With PET-OMat-S (machine-learned potential), we obtain for Sc₂CH₂ in P3̄m1 a lowest Γ-point phonon frequency excluding acoustic modes (imaginary reported as negative) of 199.0 cm^-1. With r2SCAN+rVV10, we obtain for zinc-blende BN(110) covered by TiN(100) (remark: this method failed a lab check: work of separation) a work of separation per unit area of 0.628 J/m2. With r²SCAN, we obtain for Ru₃PrB₂ in P6/mmm (remark: metallic, and in good metals electrons carry most of the heat) a Wiedemann–Franz electronic thermal conductivity at 300 K of 21 W m⁻¹ K⁻¹, a K/μ of 2.10, a longitudinal wave speed cL of 6.23 km/s, a shear-wave speed cs of 3.36 km/s, an average elastic wave velocity vm of 3.75 km/s, a characteristic Debye temperature Θ of 469 K and a minimum lattice thermal conductivity of 1.3 W m⁻¹ K⁻¹. Calculations on Bi₄Ag₃S₈ in C2/m with r²SCAN yield an interband contribution to ε2 at 0.5 eV of 12, an interband contribution to ε2 at 0.75 eV of 8.3, an interband contribution to ε2 at 1 eV of 8.9, an interband contribution to ε2 at 1.25 eV of 8.8, an interband contribution to ε2 at 1.5 eV of 10 and an interband contribution to ε2 at 2 eV of 13. Calculations on Bi₂Pd₈P in Immm with r²SCAN yield a per-atom electron population of the occupied P(3p) states of 3.4 and a band center ε_3p − EF of occupied P states of -5.35 eV. Calculations on VLiK₂O₄ in C2/m with r²SCAN yield a mh* (19° from c) of 6.3 mₑ, a b-axis hole effective mass of 21 mₑ and a hole effective mass at 19° from the normal to the bc plane of 24 mₑ. With r2SCAN+U, we obtain for Sr3Mn2TiO9 in P-3m1 an electric field gradient (EFG) Vzz at manganese nuclei of 0.071 ×10²¹ V/m², an asymmetry parameter of the electric field gradient at Mn of 0.00, a size of the Mn NMR quadrupolar coupling CQ of 0.567 MHz, a highest-frequency Mn NQR line of 0.170 MHz, an electric field gradient (EFG) Vzz at titanium nuclei of -0.045 ×10²¹ V/m² and an asymmetry parameter of the electric field gradient at Ti of 0.00. Calculations on RhRu₂LaB₂ in Cmmm with r²SCAN yield a 400–700 nm absorption cross section per volume of a sphere in water in the small-particle limit of 12 μm²/μm³ and a 700–1350 nm absorption cross section per volume of a sphere in water in the small-particle limit of 5.6 μm²/μm³.